Calculated properties

isotropic Eliashberg theory in r²SCAN predicts that AlTi3 [P6_3/mmc, No. 194] has a superconducting critical temperature Tc (isotropic Migdal–Eliashberg, r2SCAN) of 0.0 K. isotropic Eliashberg theory in r²SCAN gives MoRh2Zn [P4/mmm] a superconducting critical temperature Tc (isotropic Migdal–Eliashberg, r2SCAN) of 1.5 K. isotropic Eliashberg theory in r²SCAN gives fluorite-type Ga2Pt [Fm-3m, No. 225] a superconducting critical temperature Tc (isotropic Migdal–Eliashberg, r2SCAN) of 2.2 K. In the lab, Ga2Pt (Fm-3m) shows a superconducting temperature of 1.8 K (CaF2 type). isotropic Eliashberg theory in r²SCAN gives Th2Hg [I4/mcm] a superconducting critical temperature Tc (isotropic Migdal–Eliashberg, r2SCAN) of 1.2 K. isotropic Eliashberg theory in r²SCAN predicts that Pb3Th [Pm-3m, No. 221] has a superconducting critical temperature Tc (isotropic Migdal–Eliashberg, r2SCAN) of 3.9 K. Experimentally, it has a superconducting temperature of 5.5 K (L1_2). isotropic Eliashberg theory in r²SCAN gives Sc2TcBe [Fm-3m] a superconducting critical temperature Tc (isotropic Migdal–Eliashberg, r2SCAN) of 3.6 K. isotropic Eliashberg theory in r²SCAN gives SrAgAl [P213] a superconducting critical temperature Tc (isotropic Migdal–Eliashberg, r2SCAN) of 0.0 K. isotropic Eliashberg theory in r²SCAN gives Ir2LiSi [Fm-3m, No. 225] a superconducting critical temperature Tc (isotropic Migdal–Eliashberg, r2SCAN) of 0.0 K. isotropic Eliashberg theory in r²SCAN predicts that Ga2Mg2Sr [I4/mmm, No. 139] has a superconducting critical temperature Tc (isotropic Migdal–Eliashberg, r2SCAN) of 0.0 K. isotropic Eliashberg theory in r²SCAN gives BBeZr [P-6m2, No. 187] a superconducting critical temperature Tc (isotropic Migdal–Eliashberg, r2SCAN) of 0.8 K.